Simulation summary

1. NbS2Cl2 (C2/m, no. 12): evGW0 from PBE least direct gap by evGW0 2.88 eV
2. SrBr2 (Pmn2_1, no. 31): evGW0 from r²SCAN least direct gap by evGW0 7.09 eV